* VRu8Si7 in Pm-3m, #221: r2SCAN meta-GGA unit-cell volume (16 atoms) 199.5 Å³
* TaNb3 in Cmcm: DFT (PBEsol) unit-cell volume 280.6 Å³, number of formula units Z 4
* Cu2SiTe3 in Cm, #8: DFT (PBEsol) unit cell volume 304.8 Å³, number of formula units Z 2
* Ta2W in Fmmm, #69: EAM (force field) unit cell volume 205.9 Å³, number of formula units Z 4
* Y2CuGa in Fm-3m, #225: DFT-LDA unit cell volume 328.0 Å³, number of atoms in the cell 16
* orthorhombic lanthanum scandate in Pnma, #62: DFT (PBE) unit cell volume (20 atoms) 271.5 Å³
* Hf2PdNi3Al2 in P3m1, #156: r2SCAN+rVV10 volume of the conventional unit cell 118.0 Å³, number of formula units Z 1, volume per atom 14.75 Å³
* Ba2TiSnO6 in Fm-3m, #225: HSE06 hybrid DFT unit cell volume 530.6 Å³, number of formula units Z 4